DFT results

When K2NiF4 (I4/mmm) (transition: Néel) is calculated with PBE force theorem, Monte Carlo, the Néel temperature by the force theorem is 234 K. As measured, it has a Néel temperature of 97.1 K (neutron diffraction).
When tetragonal Zn3FeSe4 (P-4m2, tetragonal) (transition: Néel) is calculated with PBE force theorem, Monte Carlo, the Néel temperature by the force theorem is 241 K.
When rhombohedral LaCuTc2O6 (R32, rhombohedral) (transition: Néel) is calculated with PBE force theorem, Monte Carlo, the Néel temperature by the force theorem is 716 K.
When Fe2OBr (P4/mmm) (transition: Néel) is calculated with PBE force theorem, Monte Carlo, the Néel temperature by the force theorem is 543 K.
When hexagonal LiFe6Ge6 (P6/mmm, hexagonal) (transition: Néel) is calculated with PBE force theorem, Monte Carlo, the Néel temperature by the force theorem is 672 K.